Computed values

hexagonal IrSi3 [P63mc] / MS2 / formation energy from the elements: 0.3 eV/atom
orthorhombic W2NiB2 [Immm], carbon dopant on a boron site, 1 in 14 / r²SCAN / N(E) within ~0.4 eV of E_F: 0.299 states/eV per atom